crystal; symmetry; system; theory; remark; result
Na2LiMnH6; Fm-3m, No. 225; -; r2SCAN; -; "V_zz at the Na nucleus -0.29 ×10²¹ V/m²; asymmetry parameter η of the Na EFG tensor 0.00; absolute value of the nuclear quadrupole coupling constant of sodium 0.733 MHz; highest-frequency Na NQR line 0.366 MHz; V_zz at the Li nucleus 0.005 ×10²¹ V/m²; asymmetry parameter η of the Li EFG tensor 0.00"
Bi2In2Te5; P-3m1, No. 164; absolute temperature 300 K; r²SCAN+rVV10; -; "κ_lat 0.56 W/(m·K); isotopically pure lattice thermal conductivity 0.56 W/(m·K); phonon thermal conductivity for a grain size of 100 nm 0.52 W/(m·K); phononic thermal diffusivity 0.44 mm²/s; volumetric heat capacity at constant volume 1.26 MJ/(m³ K); heat-capacity-weighted mean anharmonic linewidth relative to frequency (%) 3.8"
La2PdSb2; P6_3mc, No. 186; -; r²SCAN+rVV10; metallic, and in good metals electrons carry most of the heat; "Pugh's ratio B/G 2.18; longitudinal wave speed c_L 4.05 km s⁻¹; speed of sound (transverse waves) 2.16 km s⁻¹; mean sound velocity v_m 2.41 km s⁻¹; Debye temperature θ_D 234 K; minimum lattice thermal conductivity 0.49 W/(m·K)"
ZrPd7Sb2; I4/mmm, No. 139; -; r2SCAN; -; "absolute value of the nuclear quadrupole coupling constant of antimony 69.8 MHz; highest-frequency Sb NQR line 20.9 MHz"